{"formula": "hexagonal La2O3", "case": "vacancy–vacancy defect pair (V(O)–V(La))", "xc": "PBE0", "charge-state transition level (-/2-) referenced to the VBM [eV]": 4.81, "charge-state transition level (2-/3-) referenced to the VBM [eV]": 5.34}
{"formula": "a-Fe60Ge40", "xc": "DFT-r2SCAN", "remark": "a learned potential made the glass; some cells are partly ordered", "density ρ [g/cc]": 7.71}
{"formula": "arsenopyrite-type RuSbS", "xc": "r2SCAN+SOC", "remark": "The undoped crystal's own electrons and holes change the coefficient by 10 μV/K or more up to 10¹⁹ per cm³ at 900 K, and the second set's often at heavier doping and lower temperature too. Those values hang on the gap, and on giving electrons and holes the same relaxation time. r2SCAN usually makes a gap too narrow. HSE06 gives these bands a gap of 1.49 eV", "σ/τ at zero doping and T = 600 K [×10¹⁸ per Ω m s]": 0.00043, "σ/τ at zero doping and T = 900 K [×10¹⁸ per Ω m s]": 0.025}
{"formula": "La3Pd2Ge7", "sg": "P2/m", "xc": "DFT-r2SCAN", "worst-axis ρ_0λ [×10⁻¹⁶ Ω m²]": 40.5}